Computed values

crystal  symmetry  theory  remark  result
B3 Cu1 S4  P2₁/m  GGA-PBE  -  magnetic moment 0.00 μB per formula unit
Be1 O6 P2  Fdd2  PBE0  -  net moment per formula unit 0.00 μB
Cl8 H4 K12 O24 Pd3 Pt1 S8  P1  r²SCAN  -  magnetic moment 0.00 μB/formula unit
F2 O3 Se1 Zn2  Pnma  HSE  -  net magnetic moment 0.00 μB per formula unit
TiCoPdGa  F-43m  r²SCAN  -  total magnetic moment 0.00 μB per formula unit
Na2MnGeS4  I-4  r²SCAN  -  magnetic moment per formula unit 0.00 μB
Cr1 Te5  Cmcm  rVV10  another spin order may be lower  magnetic moment 1.99 μB per formula unit
Cs2 Ga1 O4 Tl1  I4̄  r²SCAN+rVV10  -  net moment m per formula unit 0.00 μB
Co2 Te1  Cmcm  HSE  -  total magnetic moment 3.32 μB/formula unit
Ba1 Li1 N3 Np1  Cmcm  r²SCAN  -  total spin moment per formula unit 0.00 μB
Fe1 H6 U1  C2/m  r²SCAN  -  total magnetic moment per formula unit 2.0 μB
Ruddlesden-Popper Sr3Mo2O7  I4/mmm  GGA-PBE  -  magnetic moment 0.00 μB per formula unit
Gd3 H1 K3 N1 O5  C2/m  HSE  the magnetic order is undecided  magnetic moment 0.00 μB per formula unit
Os2 Si3  P3̄m1  r²SCAN  -  magnetic moment 0.00 μB per formula unit
Ga2 Sb1 Ti5  I4/mcm  r²SCAN  -  total magnetic moment 1.93 μB/formula unit
OsV2O6  P42/mnm  r²SCAN+U  -  total spin moment 0.00 μB/formula unit
Cs2 Np1 O6  Immm  r²SCAN  -  magnetic moment 0.00 μB/formula unit
As2 K2 Ni1  Cmcm  r²SCAN  the magnetic order is undecided  net magnetic moment 0.52 μB/formula unit
Ba1 Ca1  Pm3̄m  GGA-PBE  -  net magnetic moment 0.00 μB/formula unit
B1 Cr3 Fe3 Ge2  P6̄2m  r²SCAN  -  total magnetic moment per formula unit 0.00 μB
Hf3 Se2  P6₃/mmc  r²SCAN+D4  -  magnetic moment 0.00 μB/formula unit
Bi1 F6 K1  Fm3̄m  r²SCAN  -  total spin moment 0.00 μB per formula unit
Mg1 S8 Sc7  Fm3̄m  r²SCAN  -  magnetic moment per formula unit 0.00 μB
H1 O2 Tl1  Cmc2₁  r²SCAN+rVV10  -  net magnetic moment 0.00 μB/formula unit
Au2 Pd8 Te1  C2/m  r²SCAN  -  net magnetic moment 0.00 μB/formula unit
Co1 Se5 Sr2 Te1  Pnma  r²SCAN  -  total spin moment per formula unit 0.00 μB
sigma-Nb₂Rh  -  r²SCAN  -  total spin moment 0.00 μB per formula unit
O19 Sr7 W4  C2/c  r²SCAN  -  magnetic moment per formula unit 0.00 μB
K2NaGaP2  Ibam  r²SCAN+rVV10  -  total spin moment per formula unit 0.00 μB
C1 Cr1 N1 Zr1  R3m  HSE  not the ground state  total magnetic moment 2.83 μB/formula unit
As8 Pb1 Si6 Zn2  P4₃32  r²SCAN  -  magnetic moment 0.00 μB per formula unit
sursassite (Mn₂Al₃Si₃O₁₁(OH)₃)  -  vdW-DF3-opt2  in its own antiferromagnetic order  total magnetic moment 0.00 μB per formula unit